Computed values

Crystal; Symmetry; Theory; Remark; Result
cubic Sn3TiSb5; P-43n; DFT-PBEsol; -; "unit cell volume (Z = 8) 1932 Å³; volume per atom 26.83 Å³"
1212-type Cu2PrBa2TlO7; -; r2SCAN+U; -; conventional cell volume (13 atoms) 192.5 Å³
tetragonal MnNdPO; P4/nmm; DFT (r2SCAN); -; volume of the conventional unit cell (Z = 2) 140.1 Å³
tetragonal SnCo2Cu; P4/mmm; DFT (r2SCAN); doubtful: it relaxed to a cell whose proportions differ from the given one's by over 8%; unit cell volume (4 atoms) 54.03 Å³
L12 Ni3V; -; DFT (r2SCAN); -; volume of the unit cell (4 atoms) 44.00 Å³
tetragonal TlNi6Ta; P4/mmm; hybrid DFT (HSE06); -; "volume of the conventional unit cell 99.96 Å³; number of atoms in the cell 8"
tetragonal In2Ir2La; I4/mmm; DFT-PBEsol; -; "unit cell volume (Z = 2) 216.2 Å³; volume per atom 21.62 Å³"
rhombohedral Ga2InB2P5; R3m; PET-MAD-S 1.6 (machine-learned potential); -; "volume of the unit cell (hexagonal axes) 527.9 Å³; number of formula units Z 3"
monoclinic Nb2PtS4Se2; C2/m; DFT (LDA); -; "cell volume (18 atoms) 339.0 Å³; volume per atom 18.83 Å³"
cubic TaHf; Fd-3m; PET-OMAD-S (machine-learned potential); -; conventional cell volume (16 atoms) 307.8 Å³
Ta3VS10; P4mm; DFT-PBE; -; "unit cell volume 466.6 Å³; number of formula units Z 1; volume per atom 33.33 Å³"
YSn2; Cmcm; DFT-PBEsol; -; "volume of the unit cell 303.4 Å³; number of formula units Z 4; volume per atom 25.29 Å³"
orthorhombic CdCs2Te2; Ibam; DFT (r2SCAN); -; "unit cell volume 929.9 Å³; number of atoms in the cell 20"
CrSi2-type Sn2Hf; -; DFT-PBEsol; -; conventional cell volume (Z = 3) 196.2 Å³
monoclinic Zn2CoSc8; C2/m; DFT (r2SCAN); -; "volume of the unit cell 455.8 Å³; number of formula units Z 2"
hexagonal MnNa6Te4; P63mc; r2SCAN+rVV10; -; "cell volume V 659.8 Å³; number of atoms in the cell 22"